First-principles data

With optB88-vdW, we obtain for hcp thulium a volume of the unit cell of 58.86 Å³ and a number of atoms in the cell of 2.